Simulation summary

Nb-Mo compound Nb2Mo3 [P4/mmm], (1 1 0) surface, 6.7 Å film
functional: r²SCAN+SOC
D(E) averaged from about 0.2 eV below to about 0.2 eV above EF: 1.096 states/eV per atom

platinum vanadium molybdenum sulfide PtVMoS6 [Cm], at 1 GPa
functional: r²SCAN+rVV10
D(E) averaged from about 0.2 eV below to about 0.2 eV above EF: 0.335 states/eV per atom

Ta [Fd-3m]
functional: HSEsol
D(E) averaged from about 0.2 eV below to about 0.2 eV above EF: 0.612 states/eV per atom

NbSnS2Se2 [P-3m1]
functional: vdW-DF2
D(E) averaged from about 0.2 eV below to about 0.2 eV above EF: 0.498 states/eV per atom

Sc3PTe [P21/m], (0 1 0) surface, 5.8 Å film
functional: HISS+SOC
D(E) averaged from about 0.2 eV below to about 0.2 eV above EF: 0.564 states/eV per atom

Fe-Ir compound Fe2Ir [Cmcm], (0 0 1) surface, 10.1 Å film
functional: DFT-HSE06
remark: not the ground state
D(E) averaged from about 0.2 eV below to about 0.2 eV above EF: 0.344 states/eV per atom
spin polarization ratio near the Fermi energy: -23.05 %
maximum spin magnetic moment on a single atom: 3.323 Bohr magnetons

Ti-Cu-Al compound TiCu2Al [Fm-3m], -1% biaxial strain in the (110) plane
functional: r²SCAN-L
D(E) averaged from about 0.2 eV below to about 0.2 eV above EF: 0.420 states/eV per atom
mean Fermi velocity ⟨vF⟩: 4.991 10⁵ m/s
E_strain: 3.141 meV atom⁻¹
average in-plane normal stress (+ tensile, − compressive): -3.018 GPa

Zr-Rh-Au compound ZrRh4Au4 [I4/mmm]
functional: DFT (LDA)
D(E) averaged from about 0.2 eV below to about 0.2 eV above EF: 1.071 states/eV per atom

ordered InP0.25Sb0.75 [R3m], on the lattice of Ga4PSb3
functional: DFT-PBEsol
D(E) averaged from about 0.2 eV below to about 0.2 eV above EF: 0.039 states/eV per atom

Nb-Al-Co compound NbAlCo2 [Amm2], on the lattice of NbIrCo2
functional: DFT-r2SCAN
D(E) averaged from about 0.2 eV below to about 0.2 eV above EF: 0.690 states/eV per atom

lithium barium magnesium silicide Li2BaMg2Si2 [R-3m]
functional: DFT-r2SCAN
D(E) averaged from about 0.2 eV below to about 0.2 eV above EF: 0.070 states/eV per atom

Ti-Ni-Al compound TiNi6Al [Pmm2]
functional: DFT-r2SCAN
D(E) averaged from about 0.2 eV below to about 0.2 eV above EF: 0.783 states/eV per atom